Q: What does r2SCAN+rVV10 give for ZnIn2S4 (R3m)?
A: The cell volume (hexagonal axes, Z = 6) is 953.4 Å³ and the volume per atom is 22.70 Å³.

Task: estimate the DFT-PBE result for CuPt-ordered Ga2PAs (R3m).
Answer: volume of the conventional unit cell (hexagonal axes) 269.4 Å³ and number of formula units Z 3

Task: estimate the DFT (LDA) result for Fe7Ni2 (P-3m1).
Answer: cell volume V 95.94 Å³, number of formula units Z 1 and volume per atom 10.66 Å³

Task: estimate the DFT-PBEsol result for Ni2Al (I4/mcm).
Answer: cell volume V (Z = 4) 142.3 Å³ and volume per atom 11.86 Å³

Task: estimate the DFT (r2SCAN) result for Rh4Pt5Zn (P4/mmm).
Answer: unit cell volume 144.4 Å³ and number of atoms in the cell 10

Q: What does DFT (r2SCAN) give for RhAl6 (Cmcm)?
A: The cell volume V is 434.8 Å³ and the number of atoms in the cell is 28.

Q: What does Tersoff (force field) give for SiGe (C2/m)?
A: The unit-cell volume is 510.6 Å³ and the number of formula units Z is 12.

Task: estimate the HSE06+D3 result for Nd2O2Se (P-3m1).
Answer: cell volume (5 atoms) 94.10 Å³